First-principles data

crystal & symmetry & case & functional & remark & result \\
\hline
Mn7F16 & R-3 & - & Boltzmann equation in r²SCAN & - & mean width of the phonons, as a share of their frequency, at 300 K by the Boltzmann equation in r2SCAN 13.85 % \\
BaYNi10 & Pmmm & - & r2SCAN & - & magnetisation 0.30 T; spin polarisation at Fermi level -64 % \\
ScPSe2S2 & P-1 & electrons & r²SCAN with spin–orbit coupling & - & Seebeck coefficient at 600 K (doping 1e+18 per cm³) -627 μV/K; Seebeck coefficient at 600 K (doping 1e+19 per cm³) -429 μV/K; Seebeck coefficient at 600 K (doping 1e+20 per cm³) -233 μV/K; Seebeck coefficient at 600 K (doping 1e+21 per cm³) -64 μV/K \\
Li2Se2O7 & P-1 & (001) surface & r2SCAN & - & surface energy 0.22 J/m2 \\
B-type aluminium metaphosphate & - & absolute temperature 600 K & r2SCAN & - & median free path (heat carriers) 3.9 nm; median speed (heat carriers) 2.9 km/s; median lifetime (heat carriers) 1.7 ps \\
BaIn2Ga2 & I4/mmm & - & MACE-MPA-0 (machine-learned potential) & - & shear modulus (Hill average) 19.84 GPa; Young's modulus (Hill average) 50.27 GPa; elastic constant C11 57.29 GPa; elastic constant C12 22.93 GPa; elastic constant C13 27.50 GPa; elastic constant C33 53.37 GPa \\
cubic FeCo(110)/cubic carbon(110) interface & - & - & r²SCAN+rVV10 with HSE06 band edges & this method failed a lab check: a barrier's change between two metals on one substrate & electron barrier 4.03 eV; hole barrier 1.27 eV \\
ordered Hf0.5Zr0.5S2 & C2/c & - & DSH & - & theoretical widest gap near the Fermi level 1.967 eV; theoretical gap between filled and empty levels 1.967 eV \\
Nb6GaAl & Pm-3 & - & r2SCAN & - & mean Bader basin volume (Nb) 17.6 Å³; mean Bader basin volume (Ga) 18.1 Å³; mean Bader basin volume (Al) 14.6 Å³ \\
tetragonal lead titanate (100)/cubic strontium oxide (100) heterojunction & - & - & r²SCAN+rVV10 with HSE06 band edges & - & valence offset (film less substrate) 1.33 eV; conduction offset (film less substrate) -0.59 eV \\
Sc6MnRu5 & Immm & - & r2SCAN & - & net moment 0.00 μB/atom \\
Ir2MnAl & P4/mmm & - & r²SCAN with spin–orbit coupling & - & orbital moments (spins along [1 −1 0], Mn) 0.050 μB; orbital moments (spins along [110], Mn) 0.050 μB \\